First-principles data

At the r2SCAN level, Sr2MgNpO6 (P21/c, No. 14) shows an electron density of states mass of 20 m_e, an effective density of conduction states at 300 K of 2.3e+21 per cm³, a distance to the next conduction band of its spin of 0.00 eV, a hole density of states mass of 41 m_e, an effective density of valence states at 300 K of 6.6e+21 per cm³ and a distance to the next valence band of its spin of 0.67 eV. At the r2SCAN level, MgNb2O6 (magnesium metaniobate) (C2/m, No. 12) shows an electron density of states mass of 6.5 m_e, an effective density of conduction states at 300 K of 4.2e+20 per cm³, a distance to the next conduction band of 0.23 eV, a hole mass of 2.8 m_e, a hole density of states mass of 7.6 m_e and an effective density of valence states at 300 K of 5.3e+20 per cm³.